orthorhombic Mg5CrRh6(011) (#71), terminated by a half-occupied layer of Mg, with Rh, Mg and Rh beneath by DFT-r2SCAN -> surface relaxation Δz of the outer Mg atoms (relative to the slab center, outward positive) -0.05 Å
rhombohedral MgAl2Se4 (0001)/cubic C (111) interface by r²SCAN+rVV10 -> closest atomic contact across the interface 2.03 Å
triclinic CsSiS3 (#2), ε = +1.5% along [100], all other strain components zero by PET-OMat-S (machine-learned potential) -> ΔE vs. the undeformed cell 1.629 meV atom⁻¹, axial stress under uniaxial loading (tensile positive) 1.159 GPa
orthorhombic La2MnGe4 (#38) by DFT-r2SCAN -> formation energy -0.68 eV per atom
tetragonal NbTe4 (#124), hole-type charge carriers by HSE06 with spin–orbit coupling -> thermopower S with 1e+18 carriers/cm³ at 900 K -15 μV K⁻¹, thermopower S with 1e+19 carriers/cm³ at 900 K -15 μV K⁻¹, thermopower S with 1e+20 carriers/cm³ at 900 K -16 μV K⁻¹, thermopower S with 1e+21 carriers/cm³ at 900 K -20 μV K⁻¹
hexagonal LaAgAs (#194) by DFT-r2SCAN -> ρ × λ (worst axis) 25.0 ×10⁻¹⁶ Ω m², charge-current spin polarization P_j 11 %
Cd2As3I (C2/c), holes by HSE06 with spin–orbit coupling -> thermopower S with 1e+18 carriers/cm³ at 900 K 705 μV K⁻¹, thermopower S with 1e+19 carriers/cm³ at 900 K 508 μV K⁻¹, thermopower S with 1e+20 carriers/cm³ at 900 K 315 μV K⁻¹, thermopower S with 1e+21 carriers/cm³ at 900 K 137 μV K⁻¹
tetragonal CaZrBi (#129) by r²SCAN+rVV10 -> magnitude of e²qQ/h at the Zr site 15.5 MHz, highest nuclear quadrupole resonance frequency of zirconium 4.64 MHz, principal component of the electric field gradient at the bismuth site 4.34 ×10²¹ V/m², η of the EFG at Bi 0.00, magnitude of e²qQ/h at the Bi site 44.3 MHz, highest nuclear quadrupole resonance frequency of bismuth 7.38 MHz
Zr2Ti3Co2 (C2/m) by DFT-r2SCAN -> imaginary part of the interband dielectric function at 0.5 eV 74, imaginary part of the interband dielectric function at 0.75 eV 48, imaginary part of the interband dielectric function at 1 eV 40, imaginary part of the interband dielectric function at 1.25 eV 36, imaginary part of the interband dielectric function at 1.5 eV 32, imaginary part of the interband dielectric function at 2 eV 24
In4Se2S3 (P-3m1) by DFT-PBEsol -> formation energy -0.50 eV per atom
triclinic La3NiGeS7 (#1) by DFT-r2SCAN -> shortest Ge–S bond length 2.18 Å, shortest Ni–S bond length 2.24 Å, shortest La–S bond length 2.85 Å
CaAlAsO (P63mc), at 600 K by DFT-r2SCAN -> lattice contribution to the thermal conductivity parallel to a 5.0 W/m-K, b-direction phonon thermal conductivity k_ph 5.0 W/m-K, phonon thermal conductivity parallel to c 3.1 W/m-K
trigonal HfTa4Nb (#164) by DFT-r2SCAN -> plasma frequency ω_p 6.12 eV, Fermi velocity v_F (rms) 4.44 ×10⁵ m/s, ρ_0λ product 6.51 ×10⁻¹⁶ Ω m², smallest principal plasma frequency 5.94 eV, plasma frequency along the direction where it is highest 6.47 eV, best-axis ρλ 6.20 ×10⁻¹⁶ Ω m²
Hf2CuGa (Fm-3m), (110) surface, 4.6 Å film by DFT-PBEsol -> surface formation energy 1.90 J/m2
tetragonal NbVCu2Si4 (#99) by DFT-r2SCAN -> imaginary part of the interband dielectric function at 0.5 eV 12, imaginary part of the interband dielectric function at 0.75 eV 24, imaginary part of the interband dielectric function at 1 eV 29, imaginary part of the interband dielectric function at 1.25 eV 23, imaginary part of the interband dielectric function at 1.5 eV 21, imaginary part of the interband dielectric function at 2 eV 31
HfRuIrAl (F-43m), at 600 K by DFT-r2SCAN -> lattice thermal conductivity 9.4 W/m-K, isotopically pure lattice thermal conductivity 9.5 W/m-K, lattice thermal conductivity at a grain size of 100 nm 6.3 W/m-K, lattice thermal diffusivity 3.5 mm²/s, isochoric heat capacity Cv 2.66 MJ/(m³ K), heat-capacity-weighted phonon–phonon linewidth in per cent of frequency 0.91
AgAuO2 (P21/c), O vacancy by r²SCAN with HSE06 band edges -> no. of unpaired electrons for defect charge 0 0.00, no. of unpaired electrons for defect charge -1 1, no. of unpaired electrons for defect charge -2 0.00
tetragonal Ba3In2O5Te (#123) by DFT-r2SCAN -> modulus of elasticity in shear 40.2 GPa, modulus of elasticity in tension 103 GPa, Poisson ratio (ν) 0.28, D_calc 6.48 g/cm3, hydrostatic bulk modulus 71.8 GPa, universal anisotropy index (5G_V/G_R + K_V/K_R − 6) 0.61
orthorhombic VS (#63), V 2p3/2 photoelectron line by DFT-HSE06 -> binding energy relative to the valence band maximum 510.64 eV
AsO2 (P-1) by r²SCAN+rVV10 -> specific heat c_v at 298 K 0.497 kJ/(kg K)
orthorhombic Ca3ZnO4 (#65) by DFT-r2SCAN -> modulus of elasticity in shear 58.5 GPa, modulus of elasticity in tension 152 GPa, Poisson ratio (ν) 0.30, D_calc 4.08 g/cm3, hydrostatic bulk modulus 126 GPa, universal anisotropy index (5G_V/G_R + K_V/K_R − 6) 0.85
tetragonal ordered CdGe0.5Si0.5P2 (#82), substitutional Cr impurity at the Ge site (Cr_Ge) by r²SCAN with HSE06 band edges -> zero-phonon transition energy for hole capture by the q = -1 defect 1.18 eV, Franck–Condon shift for hole capture at charge -1 0.19 eV, average phonon energy ⟨ħω⟩ for hole trapping at a defect of charge -1 31 meV, lower-bound Huang-Rhys factor for capture of a hole by the defect with charge -1 6.2, classical barrier for nonradiative hole capture in charge state -1 1.28 eV, PL band maximum ħω_max for radiative capture of a VBM hole in charge state -1 0.99 eV
ZrMnAs2 (P4/nmm) by DFT-r2SCAN -> total magnetic moment per atom 0.88 Bohr magnetons per atom
orthorhombic Rb2Cu2HfS4 (#21), -1.5% axial strain in the [001] direction by LDA+U -> ΔE vs. the undeformed cell 1.248 meV atom⁻¹, axial stress under uniaxial loading (tensile positive) -1.190 GPa
orthorhombic LaGaO3 (001)/tetragonal CuGaS2 (110) interface by r²SCAN+rVV10 -> work of interfacial separation 1.16 J/m2, closest atomic contact across the interface 1.90 Å, interface dipole barrier -0.901 eV
tetragonal V2RhAu (#123) by r²SCAN with spin–orbit coupling -> magnetic anisotropy energy (MAE) -0.21 meV per magnetic atom
tetragonal Cs2OsCl5F (#107) by r²SCAN+rVV10 -> mean atoms-in-molecules (AIM) charge on Cs 0.88 e, mean atoms-in-molecules (AIM) charge on Os 1.68 e, mean atoms-in-molecules (AIM) charge on Cl -0.56 e, mean atoms-in-molecules (AIM) charge on F -0.65 e
tetragonal Bi2O2Se (#139) by HSE06 with spin–orbit coupling -> thermoelectric power of the undoped crystal at 600 K -319 μV K⁻¹, thermoelectric power of the undoped crystal at 900 K -223 μV K⁻¹
tetragonal LaMgIn5 (#123) by DFT-r2SCAN -> plasma frequency ω_p 5.20 eV, Fermi velocity v_F (rms) 9.18 ×10⁵ m/s, ρ_0λ product 18.1 ×10⁻¹⁶ Ω m², smallest principal plasma frequency 5.15 eV, plasma frequency along the direction where it is highest 5.30 eV, best-axis ρλ 16.1 ×10⁻¹⁶ Ω m²
Li6UO6 (R-3m), at 300 K by DFT-r2SCAN -> lattice contribution to the thermal conductivity parallel to a 11 W/m-K, b-direction phonon thermal conductivity k_ph 11 W/m-K, phonon thermal conductivity parallel to c 11 W/m-K
orthorhombic Cu2Ge (#62) by DFT-r2SCAN -> optical dielectric constant (real part, 633 nm) -20, ε_2 at 633 nm 14
tetragonal AgHg2GaS4 (#121) by r²SCAN with spin–orbit coupling (remark: The undoped crystal's own electrons and holes change the coefficient by 10 μV/K or more up to 10¹⁸ per cm³ at 600 K and up to 10¹⁹ at 900 K, and the second set's often at heavier doping and lower temperature too. Those values, of which some even have their sign reversed, hang on the gap, and on giving electrons and holes the same relaxation time. r2SCAN usually makes a gap too narrow. HSE06 gives these bands a gap of 1.20 eV) -> thermoelectric power of the undoped crystal at 300 K -680 μV K⁻¹, thermoelectric power of the undoped crystal at 600 K -332 μV K⁻¹, thermoelectric power of the undoped crystal at 900 K -219 μV K⁻¹